Computed values

According to r2SCAN+rVV10, RbCdP in P-6m2 has a minimum Cd–P interatomic distance of 2.53 Å and a minimum Rb–Cd interatomic distance of 3.67 Å. According to r2SCAN+rVV10, rhombohedral bismuth(0001) on a CsCl-type PrMg(110) substrate has an interfacial work of separation of 1.15 J/m2, a minimum interfacial distance of 2.87 Å and a work function of Bi minus that of PrMg of 0.51 eV. According to AM05, tetragonal Ni$_{3}$FeAl$_{4}$ in P4/mmm (remark: doubtful: it includes the strain energy of another functional's geometry) has an enthalpy of formation of -0.61 eV/atom. At the DFT-r2SCAN level, orthorhombic CuBSe$_{2}$ in Pna2$_{1}$ shows an EFG V$_{zz}$ (Cu) of 1.62 ×10²¹ V/m², an asymmetry parameter of the electric field gradient at Cu of 0.03, a magnitude of the Cu quadrupole coupling constant of 8.60 MHz, a frequency of the uppermost Cu NQR line of 4.30 MHz, an EFG V$_{zz}$ (B) of 0.181 ×10²¹ V/m² and an asymmetry parameter of the electric field gradient at B of 0.87.